[r²SCAN] Ti-Tc compound TiTc2 (space group I4/mmm, tetragonal): atomic volume = 14.6 Å3/atom